{"compound": "Pd2Y7Te2", "space_group": "No. 44", "method": "DFT-r2SCAN", "free-carrier plasma frequency [eV]": 1.94, "root-mean-square Fermi velocity [×10⁵ m/s]": 2.33, "product of resistivity and mean free path [×10⁻¹⁶ Ω m²]": 33.2, "plasma frequency along the direction where it is lowest [eV]": 1.03, "largest principal plasma frequency [eV]": 3.00, "resistivity–mean free path product along the best axis [×10⁻¹⁶ Ω m²]": 15.0}
{"compound": "Ni2TiGe", "space_group": "P63/mmc", "method": "DFT-r2SCAN", "free-carrier plasma frequency [eV]": 3.17, "root-mean-square Fermi velocity [×10⁵ m/s]": 2.38, "product of resistivity and mean free path [×10⁻¹⁶ Ω m²]": 14.5, "plasma frequency along the direction where it is lowest [eV]": 2.09, "largest principal plasma frequency [eV]": 3.60, "resistivity–mean free path product along the best axis [×10⁻¹⁶ Ω m²]": 12.4}
{"compound": "GaAu2Ag4", "space_group": "No. 65", "method": "DFT-r2SCAN", "free-carrier plasma frequency [eV]": 5.94, "root-mean-square Fermi velocity [×10⁵ m/s]": 9.81, "product of resistivity and mean free path [×10⁻¹⁶ Ω m²]": 14.5, "plasma frequency along the direction where it is lowest [eV]": 4.70, "largest principal plasma frequency [eV]": 6.76, "resistivity–mean free path product along the best axis [×10⁻¹⁶ Ω m²]": 11.6}
{"compound": "La5CoRh", "space_group": "P21/m", "method": "DFT-r2SCAN", "free-carrier plasma frequency [eV]": 1.84, "root-mean-square Fermi velocity [×10⁵ m/s]": 2.19, "product of resistivity and mean free path [×10⁻¹⁶ Ω m²]": 34.6, "plasma frequency along the direction where it is lowest [eV]": 1.33, "largest principal plasma frequency [eV]": 2.40, "resistivity–mean free path product along the best axis [×10⁻¹⁶ Ω m²]": 22.1}
{"compound": "ThCoGe", "space_group": "Cmcm", "method": "DFT-r2SCAN", "free-carrier plasma frequency [eV]": 2.74, "root-mean-square Fermi velocity [×10⁵ m/s]": 3.04, "product of resistivity and mean free path [×10⁻¹⁶ Ω m²]": 21.1, "plasma frequency along the direction where it is lowest [eV]": 2.53, "largest principal plasma frequency [eV]": 2.90, "resistivity–mean free path product along the best axis [×10⁻¹⁶ Ω m²]": 19.5}
{"compound": "Au4Sr5Ge", "space_group": "No. 123", "method": "DFT-r2SCAN", "free-carrier plasma frequency [eV]": 4.48, "root-mean-square Fermi velocity [×10⁵ m/s]": 6.07, "product of resistivity and mean free path [×10⁻¹⁶ Ω m²]": 16.2, "plasma frequency along the direction where it is lowest [eV]": 3.11, "largest principal plasma frequency [eV]": 5.02, "resistivity–mean free path product along the best axis [×10⁻¹⁶ Ω m²]": 12.7}
{"compound": "GaAg6Mg", "space_group": "No. 123", "method": "DFT-r2SCAN", "free-carrier plasma frequency [eV]": 7.27, "root-mean-square Fermi velocity [×10⁵ m/s]": 11.2, "product of resistivity and mean free path [×10⁻¹⁶ Ω m²]": 10.9, "plasma frequency along the direction where it is lowest [eV]": 7.13, "largest principal plasma frequency [eV]": 7.54, "resistivity–mean free path product along the best axis [×10⁻¹⁶ Ω m²]": 10.2}
{"compound": "Zr2HfMgC", "space_group": "No. 123", "method": "DFT-r2SCAN", "free-carrier plasma frequency [eV]": 3.79, "root-mean-square Fermi velocity [×10⁵ m/s]": 4.82, "product of resistivity and mean free path [×10⁻¹⁶ Ω m²]": 16.7, "plasma frequency along the direction where it is lowest [eV]": 3.78, "largest principal plasma frequency [eV]": 3.81, "resistivity–mean free path product along the best axis [×10⁻¹⁶ Ω m²]": 15.8}
{"compound": "Cr2CuS4", "space_group": "No. 227", "method": "DFT-r2SCAN", "free-carrier plasma frequency [eV]": 1.69, "root-mean-square Fermi velocity [×10⁵ m/s]": 2.51, "product of resistivity and mean free path [×10⁻¹⁶ Ω m²]": 47.6, "transport spin polarisation [%]": 37}
{"compound": "ZrPu3Li4S8", "space_group": "No. 166", "method": "DFT-r2SCAN", "free-carrier plasma frequency [eV]": 0.97, "root-mean-square Fermi velocity [×10⁵ m/s]": 1.23, "product of resistivity and mean free path [×10⁻¹⁶ Ω m²]": 83.5, "plasma frequency along the direction where it is lowest [eV]": 0.62, "largest principal plasma frequency [eV]": 1.10, "resistivity–mean free path product along the best axis [×10⁻¹⁶ Ω m²]": 63.4}
{"compound": "GaIn4Ag2", "space_group": "No. 12", "method": "DFT-r2SCAN", "free-carrier plasma frequency [eV]": 6.38, "root-mean-square Fermi velocity [×10⁵ m/s]": 9.91, "product of resistivity and mean free path [×10⁻¹⁶ Ω m²]": 12.7, "plasma frequency along the direction where it is lowest [eV]": 5.67, "largest principal plasma frequency [eV]": 6.91, "resistivity–mean free path product along the best axis [×10⁻¹⁶ Ω m²]": 10.9}
{"compound": "Au5Ag6Pt", "space_group": "No. 12", "method": "DFT-r2SCAN", "free-carrier plasma frequency [eV]": 7.03, "root-mean-square Fermi velocity [×10⁵ m/s]": 11.2, "product of resistivity and mean free path [×10⁻¹⁶ Ω m²]": 11.5, "plasma frequency along the direction where it is lowest [eV]": 6.61, "largest principal plasma frequency [eV]": 7.70, "resistivity–mean free path product along the best axis [×10⁻¹⁶ Ω m²]": 9.77}
{"compound": "Pt5Ir4Rh4", "space_group": "No. 87", "method": "DFT-r2SCAN", "free-carrier plasma frequency [eV]": 5.43, "root-mean-square Fermi velocity [×10⁵ m/s]": 3.69, "product of resistivity and mean free path [×10⁻¹⁶ Ω m²]": 6.87, "plasma frequency along the direction where it is lowest [eV]": 5.09, "largest principal plasma frequency [eV]": 5.58, "resistivity–mean free path product along the best axis [×10⁻¹⁶ Ω m²]": 6.69}
{"compound": "IrLa6Sb2", "space_group": "No. 189", "method": "r2SCAN+rVV10", "free-carrier plasma frequency [eV]": 1.76, "root-mean-square Fermi velocity [×10⁵ m/s]": 2.10, "product of resistivity and mean free path [×10⁻¹⁶ Ω m²]": 36.7, "plasma frequency along the direction where it is lowest [eV]": 1.58, "largest principal plasma frequency [eV]": 2.07, "resistivity–mean free path product along the best axis [×10⁻¹⁶ Ω m²]": 26.3}
{"compound": "CoFeP", "space_group": "No. 189", "method": "DFT-r2SCAN", "free-carrier plasma frequency [eV]": 2.29, "root-mean-square Fermi velocity [×10⁵ m/s]": 2.11, "product of resistivity and mean free path [×10⁻¹⁶ Ω m²]": 26.0, "plasma frequency along the direction where it is lowest [eV]": 2.02, "largest principal plasma frequency [eV]": 2.41, "resistivity–mean free path product along the best axis [×10⁻¹⁶ Ω m²]": 22.0}
{"compound": "Zr3CN2", "space_group": "No. 164", "method": "DFT-r2SCAN", "free-carrier plasma frequency [eV]": 7.09, "root-mean-square Fermi velocity [×10⁵ m/s]": 9.02, "product of resistivity and mean free path [×10⁻¹⁶ Ω m²]": 9.15, "plasma frequency along the direction where it is lowest [eV]": 6.98, "largest principal plasma frequency [eV]": 7.15, "resistivity–mean free path product along the best axis [×10⁻¹⁶ Ω m²]": 9.07}